crystal & space group & functional & volume of the unit cell (Z = 1) [Å³] \\
\hline
Nb36PtGa17C18 & P-6m2 & DFT (r2SCAN) & 1043 \\